First-principles data

PET-OMat-S (machine-learned potential) gives LaYCo (Immm, no. 71) a volume of the conventional unit cell of 314.6 Å³ and a number of atoms in the cell of 12.
PBEsol predicts that TiNi (P4/nmm, no. 129) has a unit cell volume of 52.60 Å³ and a number of atoms in the cell of 4.
HSE06 gives chalcopyrite CdGeAs$_{2}$ (I$\bar{4}$2d, no. 122) a volume of the conventional unit cell of 405.3 Å³ and a number of formula units Z of 4.
r2SCANh gives WMoO$_{4}$ (P$\bar{1}$, no. 2) a cell volume V of 133.9 Å³ and a number of atoms in the cell of 12.
r2SCAN+rVV10 predicts that Ag2HgSnSe4 (Pmn21) has a cell volume (16 atoms) of 441.9 Å³.
r²SCAN gives scheelite-type CsTcO$_{4}$ a unit-cell volume (Z = 4) of 510.7 Å³.
r²SCAN predicts that InMoO3 (P21/c) has a unit cell volume (80 atoms) of 1094 Å³ and a volume per atom of 13.68 Å³.
r²SCAN predicts that BaIrBr₆ (R-3m) has a volume of the unit cell (hexagonal axes) of 730.9 Å³, a number of formula units Z of 3 and a volume per atom of 30.45 Å³.
PBEsol predicts that MgGeO$_{2}$ (Pm, no. 6) has a volume of the conventional unit cell of 111.1 Å³ and a number of formula units Z of 2.
PBE gives Na$_{2}$YAuCl$_{6}$ (Fm$\bar{3}$m, no. 225) a unit cell volume of 1209 Å³ and a number of atoms in the cell of 40.
r2SCANh predicts that MgBeS$_{2}$ (I$\bar{4}$2d, no. 122) has a volume of the conventional unit cell of 289.1 Å³ and a number of formula units Z of 4.
AM05 gives LaNbO$_{4}$ (P2/c, no. 13) a conventional cell volume (12 atoms) of 163.8 Å³.
r²SCAN predicts that HfGe$_{2}$O$_{6}$ (P4$_{2}$/mnm, no. 136) has a unit cell volume of 187.0 Å³ and a number of atoms in the cell of 18.
PET-MAD-S 1.6 (machine-learned potential) predicts that Ti$_{3}$MoAl$_{2}$ (Cmmm, no. 65) has a cell volume of 383.4 Å³ and a number of formula units Z of 4.
PET-OMat-S (machine-learned potential) gives WMnB$_{8}$ (P2/m, no. 10) a cell volume (10 atoms) of 79.46 Å³.
PBEsol predicts that In6N5As (P31m) has a volume of the conventional unit cell of 205.2 Å³ and a number of formula units Z of 1.
r2SCAN+D3(BJ) predicts that Y$_{3}$CuO (P4/mbm, no. 127) has a conventional cell volume of 200.7 Å³ and a number of formula units Z of 2.
MACE-MPA-0 (machine-learned potential) predicts that Y2NBi (P4/nmm) has a volume of the conventional unit cell of 186.4 Å³ and a number of formula units Z of 2.
LDA gives KHgBi (I4$_{1}$md, no. 109) a unit cell volume (12 atoms) of 412.6 Å³ and a volume per atom of 34.38 Å³.
r2SCAN-L gives CdGa$_{2}$GeAs$_{4}$ (I$\bar{4}$2m, no. 121) a cell volume (16 atoms) of 388.7 Å³.
r²SCAN predicts that Na$_{2}$CrAs$_{2}$ (I$\bar{4}$2d, no. 122) has a unit-cell volume of 462.2 Å³ and a number of formula units Z of 4.
r²SCAN predicts that Mg$_{8}$Au$_{2}$Sn (Cm, no. 8) has a unit cell volume of 454.3 Å³ and a number of formula units Z of 2.
r²SCAN gives Y$_{3}$Au$_{4}$Zn$_{7}$ (C2/m, no. 12) a volume of the unit cell (28 atoms) of 516.3 Å³.
PBEsol predicts that TiPt$_{4}$Zn$_{2}$Al (P4/mmm, no. 123) has a unit cell volume of 114.2 Å³ and a number of formula units Z of 1.
LDA predicts that Hg$_{2}$AsI (R3m, no. 160) has a cell volume (hexagonal axes) of 387.8 Å³ and a number of formula units Z of 3.
r2SCANh predicts that Li$_{2}$MgGeO$_{4}$ (Pmn2$_{1}$, no. 31) has a unit cell volume of 170.2 Å³ and a number of formula units Z of 2.
HSE06+D3 gives Tl$_{2}$BeSe$_{2}$ (Ibam, no. 72) a unit cell volume of 500.8 Å³ and a number of formula units Z of 4.
r²SCAN gives YSc2InN4 (Pmm2) a unit-cell volume of 100.8 Å³ and a number of atoms in the cell of 8.
r2SCAN+rVV10 gives Na$_{2}$PdPtIn (Imm2, no. 44) a unit cell volume of 211.3 Å³ and a number of atoms in the cell of 10.
optB88-vdW predicts that Na$_{4}$PdPtH$_{4}$ (Cmmm, no. 65) has a unit cell volume (Z = 2) of 286.4 Å³ and a volume per atom of 14.32 Å³.
HSE06 gives Zr4Fe2Pt2Bi3Sb (C2) a unit cell volume of 496.4 Å³ and a number of formula units Z of 2.
PBEsol gives CdSiBi$_{2}$ (I$\bar{4}$2d, no. 122) a volume of the conventional unit cell (Z = 4) of 528.1 Å³ and a volume per atom of 33.00 Å³.